Simulation summary

[r2SCAN, static, by perturbation theory] lithium tetrahydridoborate (F-43m, cubic): powder-averaged static d = 0.08 pm/V, largest static d for like polarisations = 0.11 pm/V
[r2SCAN, static, by perturbation theory] Ca2TiSnO6 (calcium titanium tin oxide) (R3, rhombohedral): powder-averaged static d = 1.81 pm/V, largest static d for like polarisations = 3.36 pm/V
[r2SCAN, static, by perturbation theory] NaHfReH6 (sodium hafnium rhenium hydride) (F-43m, cubic): powder-averaged static d = 64.28 pm/V, largest static d for like polarisations = 87.83 pm/V
[r2SCAN, static, by perturbation theory] Li2SrTiO4 (lithium strontium titanium oxide) (I-42m, tetragonal): powder-averaged static d = 3.59 pm/V, largest static d for like polarisations = 4.90 pm/V
[r2SCAN, static, by perturbation theory] calcium chloride iodide (P3m1, trigonal): powder-averaged static d = 2.36 pm/V, largest static d for like polarisations = 3.56 pm/V
[r2SCAN, static, by perturbation theory] LiAgNb2O6 (R3): powder-averaged static d = 12.87 pm/V, largest static d for like polarisations = 22.97 pm/V
[r2SCAN, static, by perturbation theory] AgPbBiF8 (silver lead bismuth fluoride) (I-4, tetragonal): powder-averaged static d = 44.62 pm/V, largest static d for like polarisations = 60.97 pm/V